Simulation summary

Ca2MnAlO5 (Ima2), (100) surface, ending in half a plane of O over Mn by DFT (r2SCAN) -> work function 4.01 eV
C12H9BrClN3O3 (#9) by hybrid DFT (HSE06) -> calculated least direct gap 3.36 eV, calculated band gap with spin-orbit coupling 3.36 eV
(110) YV2Al20 surface (#227), terminated by 5 Al over 2 Al by DFT (r2SCAN) -> work function 4.09 eV
SrAu3Ge2 (#12) by DFT (r2SCAN) -> absorption of a small sphere in water (400 to 700 nm) 21 μm²/μm³, absorption of a small sphere in water (700 to 1350 nm) 6.3 μm²/μm³
PtSeS (#12), T/K = 300 by r²SCAN+rVV10 -> lattice thermal conductivity 58 W/(m K), isotopically pure lattice thermal conductivity 61 W/(m K), lattice thermal conductivity in 100 nm grains 19 W/(m K), lattice thermal diffusivity 33 mm²/s, isochoric heat capacity 1.76 MJ/(m³ K), heat capacity weighted anharmonic linewidth percent of frequency 0.25
rutile SnO2 (#136), substitutional Y impurity at the Sn site by r²SCAN with HSE06 band edges (remark: further charges may be stable) -> zero phonon line (electron capture at charge 0) 1.97 eV, relaxation energy (electron capture at charge 0) 1.07 eV, mean phonon energy (electron capture at charge 0) 50 meV, lower bound on the Huang Rhys factor (electron capture at charge 0) 21.3, classical barrier to nonradiative capture (electron capture at charge 0) 0.19 eV, emission peak if radiative (electron capture at charge 0) 0.90 eV
amorphous As33Se67 by r²SCAN+rVV10 (remark: a learned potential made the glass) -> harmonic heat capacity (500 K) 0.315 J/(g K), harmonic heat capacity (600 K) 0.317 J/(g K)
ZnWO3F2 (#63) by DFT (r2SCAN) -> electron density of states mass 1.8 m_e, effective density of conduction states at 300 K 6e+19 per cm³, distance to the next conduction band 0.03 eV, hole mass 4.5 m_e, hole density of states mass 7.0 m_e, effective density of valence states at 300 K 4.6e+20 per cm³
YB2/β-Ga2O3(100) interface by r²SCAN with HSE06 band edges (remark: this method failed its lab check) -> electron barrier 0.10 eV, hole barrier 4.09 eV
Y2In9Sn (#123) by DFT (r2SCAN) -> volume 25.3 Å³ per atom
Ba2ScAlS5 (#36), T/K = 600 by r²SCAN+rVV10 -> frequency below which heat is carried in 100 nm grains (50%) 53 cm-1, frequency below which heat is carried in 100 nm grains (90%) 198 cm-1
TiNb3Al8 (#99) by a learned potential, on a structure that the potential relaxed and DFT didn't -> volume by a learned potential, on a structure that it relaxed and DFT didn't 15.95 Å³ per atom, formation energy by a learned potential, on a structure that it relaxed and DFT didn't -0.399 eV per atom, energy above rivals by a learned potential, on a structure that it relaxed and DFT didn't 32 meV per atom
CaZnSn (#186) by DFT (r2SCAN) -> density 5.26 g/cm³, energy above competing phases -55 meV/atom, cohesive energy 2.86 eV/atom, states at Fermi level 0.09 per eV per atom
VNbMoMn (#131), fixed VWMoMn cell by DFT (PBEsol) -> magnetic moment 0.00 μB per atom
KTlGeO4 (P21/m) by DFT (r2SCAN) -> hole mass (along b) 1.0 m_e, hole mass (at 3° from a) 13 m_e
CsTl(HF2)2 (I422) by DFT (r2SCAN) -> field gradient Vzz (H) 0.79 ×10²¹ V/m², field gradient's asymmetry (H) 0.04, quadrupole coupling size (H) 0.055 MHz, highest NQR line (H) 0.041 MHz, field gradient Vzz (F) 9.77 ×10²¹ V/m², field gradient's asymmetry (F) 0.29